* amorphous Hf95La5 oxide: r²SCAN+rVV10 (remark: a learned potential made the glass) volumetric mass density 9.21 g/cm^3
* HfZrAs (space group Pnma): DFT-r2SCAN crystal density 9.76 g/cm^3, energy relative to the most stable decomposition products 16 meV per atom, cohesive energy of the solid 5.95 eV atom⁻¹, density of states at the Fermi level 0.68 per eV per atom
* amorphous hafnium scandium strontium oxide (Hf0.51Sc0.3Sr0.19O1.66): r²SCAN+rVV10 (remark: a learned potential made the glass) mass per unit volume 6.896 g/cm^3, elastic modulus 117.994 GPa, ⟨CN_cation⟩ 6.147, average bond distance 2.202 Å, formation energy E_f -3.685 eV atom⁻¹
* PbHgS2 (space group P3m1): DFT-r2SCAN crystal density 7.279 g/cm^3, mean distance to the closest neighbouring atom 2.618 Å, cell length a 4.181 Å, c-axis lattice parameter 7.111 Å, mean bond length between the Pb site and its 6 nearest neighbours 3.016 Å
* Hf2Se3 (space group Cc): DFT-r2SCAN crystal density 8.77 g/cm^3, energy relative to the most stable decomposition products 16 meV per atom, cohesive energy of the solid 5.55 eV atom⁻¹, density of states at the Fermi level 0.44 per eV per atom
* Co6PtCu (space group Fm-3m): DFT-r2SCAN crystal density 10.93 g/cm^3, cohesive energy of the solid 4.72 eV atom⁻¹, density of states at the Fermi level 0.673 per eV per atom
* Ca3AgRuO6 (space group R-3c): DFT-r2SCAN crystal density 5.05 g/cm^3, energy relative to the most stable decomposition products 32 meV per atom, cohesive energy of the solid 5.14 eV atom⁻¹
* Ti6WIn (space group R-3m): DFT-r2SCAN crystal density 6.88 g/cm^3
* RhPt3 (space group I4/mmm): DFT-r2SCAN crystal density 19.17 g/cm^3, mean distance to the closest neighbouring atom 2.762 Å, cell length a 3.905 Å, c-axis lattice parameter 7.814 Å, mean bond length between the Pt site and its 12 nearest neighbours 2.762 Å
* a-Te-Ge (32 at.% Ge, balance Te): r²SCAN+rVV10 (remark: a learned potential made the glass) mass per unit volume 5.458 g/cm^3, elastic modulus 22.002 GPa, average atomic coordination 2.737, average bond distance 2.696 Å, formation energy E_f 0.062 eV atom⁻¹
* amorphous tantalum gallium oxide (Ta0.51Ga0.49O2.01): r²SCAN+rVV10 (remark: a learned potential made the glass) mass per unit volume 6.560 g/cm^3, elastic modulus 92.422 GPa, ⟨CN_cation⟩ 5.049, average bond distance 1.930 Å, formation energy E_f -2.586 eV atom⁻¹
* MgSc2AlZr2N6 (space group C2/m): DFT-r2SCAN crystal density 5.12 g/cm^3, energy relative to the most stable decomposition products 125 meV per atom, cohesive energy of the solid 6.21 eV atom⁻¹, density of states at the Fermi level 0.14 per eV per atom